Formula	Symmetry	Case	Theory	Lowest optical phonon frequency at Γ (imaginary shown as negative) [cm^-1]
Ga<sub>2</sub>Si<sub>2</sub>O<sub>7</sub>	Fd-3m	-	DFT-HSE06	-125.4
PdIn	Pm-3m	+0.8% uniaxial strain along [110]	DFT-r2SCAN	135.4
Zr<sub>3</sub>NiO	Cmcm	+1.5% biaxial strain in the (010) plane, other dimensions held	PET-OMAD-S (machine-learned potential)	103.6
FrOsF<sub>6</sub>	R-3m	-2% biaxial strain in the (10-10) plane	DFT-r2SCAN	-39.92
MgMoNi2C	P4/mmm	on the lattice of MgFeNi2C	DFT-r2SCAN	-150.6
Sc<sub>2</sub>SiO<sub>5</sub>	Cmc2<sub>1</sub>	-	MACE-MPA-0 (machine-learned potential)	96.85
W<sub>2</sub>S<sub>3</sub>Te	P3m1	+1% uniaxial strain along [11-20]	r²SCAN+D3(BJ)	24.63
PdNiGe	P4/nmm	+1.5% uniaxial strain along [110], other dimensions held	PET-OMat-S (machine-learned potential)	89.25